DFT results

formula	symmetry	system	functional	remark	result
CaAs2O6	P-31m, no. 162	As_{i} center, growth conditions giving the lowest defect formation energy	r²SCAN with HSE06 band edges	-	formation energy with Fermi level at valence band top (charge +5) -7.58 eV; formation energy with Fermi level at valence band top (charge +4) -5.04 eV; formation energy with Fermi level at valence band top (charge +3) -3.88 eV; formation energy with Fermi level at valence band top (charge +2) -0.74 eV; formation energy with Fermi level at valence band top (charge +1) 1.40 eV; formation energy with Fermi level at valence band top (charge 0) 6.00 eV
AgCo4InSe8	F-43m	temperature: 300, mass of: Ag, mass: 63.5	Boltzmann equation in the hybrid HSE06, with Ag's mass set to 63.5	-	share of the lattice thermal conductivity that is tunnelling between modes at 300 K by the Boltzmann equation in HSE06, with one element's mass changed 2.01 %; share of the heat-carrying phonons' scattering that is by four-phonon collisions at 300 K by the Boltzmann equation in HSE06, with one element's mass changed 5.0 %; free path beyond which half of the heat is carried at 300 K by the Boltzmann equation in HSE06, with one element's mass changed 154.7 nm; lattice thermal conductivity along a at 300 K by the Boltzmann equation in HSE06, with one element's mass changed 10.45 W/(m K); lattice thermal conductivity along b at 300 K by the Boltzmann equation in HSE06, with one element's mass changed 10.45 W/(m K); lattice thermal conductivity along c at 300 K by the Boltzmann equation in HSE06, with one element's mass changed 10.45 W/(m K)
Mo3S3I	R-3, no. 148	neutral S_{i} center, vs. pure elements, 28 atoms/cell	PBEsol	-	formation energy 2.15 eV
Cd4Sn4S2Te5Se	P2/m, no. 10	-	PBEsol	-	formation energy -0.32 eV/atom
FeSiB	C2/m	-	r2SCAN	-	formation energy -0.17 eV/atom
C22H18Cu4I4N4S2	P-1, no. 2	-	r²SCAN+rVV10 shifted to the HSE06 gap	-	refractive index at 589 nm (at 39° from b) 1.86; refractive index at 589 nm (at 33° from a) 2.15; refractive index at 589 nm (at 51° from b) 2.38
Gd4CoCd	F-43m, no. 216	-	r2SCAN	-	elastic constant (C11) 80.1 GPa; elastic constant (C12) 34.8 GPa; elastic constant (C44) 24.8 GPa
Pt(111) on Sc2Si2O7(110)	-	-	r²SCAN+rVV10 with HSE06 band edges	-	electron barrier 2.82 eV
CeBeSc2N4	Cmcm, no. 63	-	r2SCAN	-	electron effective mass 2.20 m_e
ScPdIn2	P4/mmm, no. 123	-	PET-MAD-S 1.6 (machine-learned potential)	-	lowest optical phonon at the zone centre (negative if imaginary) 91.38 cm⁻¹
MnFeNiAl	F-43m, no. 216	-	r2SCAN	-	interband ε2 (3 eV) 17; interband ε2 (5 eV) 6.2
PuOs4P12	Im-3	-	r2SCAN	-	formation energy -0.67 eV/atom
Fd-3m Y2Ti2O7(110) on Pm-3m BaSnO3(110)	-	-	r²SCAN+rVV10	-	work of separation 1.45 J/m²; shortest distance across 1.80 Å; interface dipole -0.498 eV
Ti3Ir2Sn3	P-62m	-	r2SCAN	-	unscreened plasma energy of free electrons 3.26 eV; least unscreened plasma energy over polarisations 2.73 eV; lowest plasmon 15.80 eV; sunlight absorbed by an opaque piece 43 %; daylight through a 10 nm film 17 %; width of hyperbolic range 0.00 eV
Sc3Co2Pd4Sn3	I4/mmm, no. 139	-	r2SCAN	-	volume 16.7 Å³/atom
Sr2Zn3InGa4	P-4m2, no. 115	-	r2SCAN	-	mean interband ε2 from 800 to 2500 nm 19
Rh3Cu2Ag2	I4mm	-	r²SCAN+D3(BJ)-ATM	-	density of states within about 0.4 eV of the Fermi level 0.847 states/eV per atom; spin polarisation near the Fermi level -16.66 %; largest spin moment on one atom 0.646 μB
HgZn4SSe4	R3m, no. 160	(10-10)-plane biaxial strain: -0.5%	HSE06	without LO-TO splitting	highest zone-center phonon 318 cm-1
TlPaS3	R-3, no. 148	-	r²SCAN+rVV10 shifted to the HSE06 gap	-	refractive index at 589 nm (across c) 3.03; refractive index at 589 nm (along c) 2.85
Hf4Co7Ge6	Im-3m	Zr substituting for Hf, 1 in 8	PBEsol	-	density of states within about 0.4 eV of the Fermi level 0.520 states/eV per atom
V2GaC(10-10) (P63/mmc)/ScNiSb(110) (F-43m)	-	-	r²SCAN+rVV10	-	shortest distance across 2.39 Å; interface dipole 0.44 eV
La3InO6	Cmc21, no. 36	H_{i} center	DD-RSH-CAM	-	transition level above valence band (+1/-1) 4.24 eV; transition level below conduction band (+1/-1) 1.20 eV
MnFeGa	I4mm, no. 107	-	PBEsol+DMFT	-	largest lasting moment of a d shell in the paramagnet 0.716 μB; largest instantaneous moment of a d shell 2.165 μB
ScTi3Pd12	P4/mmm, no. 123	-	r2SCAN	-	formation energy -0.72 eV/atom
CdZn3Se4	P-43m	-	r2SCAN	-	formation energy -0.81 eV/atom
Sr5Mo3O12	P21/c	double counting: following, bands: r2scan, kelvin: 600	r²SCAN+DMFT at 600 K	-	magnetic ions' share of the states at the poorer edge of the gap by DMFT, taken as 0 if there is no gap or a wide band sets it 0.00 %
LaZnIn2	Cmcm	-	r2SCAN	-	states at the Fermi level per eV per atom of its element (La 5d) 0.60; states at the Fermi level per eV per atom of its element (La 4f) 0.089; states at the Fermi level per eV per atom of its element (Zn 3d) 0.008; states at the Fermi level per eV per atom of its element (In 5s) 0.054; states at the Fermi level per eV per atom of its element (In 5p) 0.19
hexagonal calcium hydride	-	initial symmetry P63/mmc	HSE12	-	calculated smallest direct gap 3.821 eV
lithium manganate(V) (Li3MnO4)	Pmn21, no. 31	T/K = 300	r²SCAN+U	-	cubic forces at classical thermal displacements percent of harmonic 20; four phonon percent of heat carrying phonons scattering 8; tunnelling percent of conductivity 3
LaV3O9	C2221, no. 20	-	r2SCAN	-	highest polar longitudinal frequency 1039 cm-1
Cu2ScAlO4	P-3m1, no. 164	T/K = 600	r2SCAN	-	lattice thermal conductivity within one 100 nm grain (a) 5.6 W/(m K); lattice thermal conductivity within one 100 nm grain (b) 5.6 W/(m K); lattice thermal conductivity within one 100 nm grain (c) 7.0 W/(m K)
RhGe4P4	P1	-	r2SCAN	-	formation energy -0.22 eV/atom